## fergusonite NbLuO4, under biaxial strain of -1% in the (001) plane
PET-MAD-S 1.6 (machine-learned potential) results
mean atomic volume: 12 Å^3/atom

## Ti2Zn2BaO7 (Imm2, #44)
r2SCAN results
maximum phonon wavenumber: 815 1/cm
ωLO,max at Γ: 814 1/cm